DFT results

crystal	symmetry	theory	result
Al2MnSi	I4/mmm	DFT-PBEsol	cell volume (Z = 2) 106.6 Å³
MnNbO6Sr2	I4/m	DFT-PBEsol	cell volume 244.7 Å³; number of formula units Z 2
BaLa2Si4SrZn4	C2/m	SOGGA	cell volume 549.5 Å³; number of formula units Z 2
FeInZr2	P4/mmm	DFT-r2SCAN	cell volume (Z = 1) 78.12 Å³
chromium sulfur bromide	Pmmn	r2SCAN+rVV10	cell volume (6 atoms) 132.9 Å³
Cl2Li2O6	Pmn21	DFT-r2SCAN	cell volume 254.8 Å³; number of formula units Z 2
LaO2Rb	R-3m	r2SCAN+rVV10	cell volume (hexagonal axes, 12 atoms) 233.8 Å³
trigonal antimony triiodide	-	r2SCAN+D4	cell volume (hexagonal axes, Z = 6) 1014 Å³; volume per atom 42.25 Å³
CdGe2P4Zn	I-4	HSE06+D3	cell volume (16 atoms) 328.0 Å³; volume per atom 20.50 Å³
Rh2Sr	Fd-3m	DFT-PBE	cell volume (24 atoms) 466.6 Å³
S2SeTeW2	Cm	HSE06+D3	cell volume 484.8 Å³; number of atoms in the cell 24; volume per atom 20.20 Å³
S6SnTe2	R-3	r2SCAN+rVV10	cell volume (hexagonal axes) 713.6 Å³; number of formula units Z 3
Ga2PAs	P3m1	PET-OMat-S (machine-learned potential)	cell volume (12 atoms) 267.7 Å³
MgAuSb	P63mc	DFT-r2SCAN	cell volume 135.9 Å³; number of formula units Z 2
As4IKO6	P6/mmm	MACE-MPA-0 (machine-learned potential)	cell volume 241.2 Å³; number of atoms in the cell 12
MgAg2SnS4	P-42m	PET-OMAD-S (machine-learned potential)	cell volume 185.5 Å³; number of formula units Z 1
GeIr	Cmc21	DFT-r2SCAN	cell volume (24 atoms) 385.9 Å³; volume per atom 16.08 Å³
GaO3Sc	R32	DFT-r2SCAN	cell volume (hexagonal axes) 320.0 Å³; number of atoms in the cell 30; volume per atom 10.67 Å³
AsHgNa	P4/nmm	DFT-PBEsol	cell volume 141.5 Å³; number of formula units Z 2
Ce3N5P	I4/mcm	DFT-r2SCAN	cell volume (Z = 4) 480.6 Å³; volume per atom 13.35 Å³
BiGa2InN2	P3m1	PET-OMAD-S (machine-learned potential)	cell volume 108.0 Å³; number of formula units Z 1
Bi2Cl3Cs3I6	P-3m1	DFT-PBE	cell volume (14 atoms) 635.6 Å³
Ge2MgO6Zn	Cm	DFT-PBEsol	cell volume 219.7 Å³; number of formula units Z 2
AgCdI6Sc	P312	r2SCAN+rVV10	cell volume 311.1 Å³; number of atoms in the cell 9; volume per atom 34.57 Å³